Computed values

Pa-3 MgTe2(110) on Cmc21 BaZnF4(010); r2SCAN+rVV10; work of separation 0.416 J/m²; shortest distance across 2.00 Å; interface dipole 1.36 eV
Cu(100) on Rh(100); r2SCAN+rVV10; work of separation 3.95 J/m²; shortest distance across 2.38 Å; contact potential -0.62 eV
TiAl(101) on Sb2TeSe2(0001); r2SCAN+rVV10 (remark: this method failed a lab check: work of separation); work of separation 0.974 J/m²
Ca2Sn(100) on PbSe(100); r2SCAN+rVV10; work of separation 0.95 J/m²; shortest distance across 2.79 Å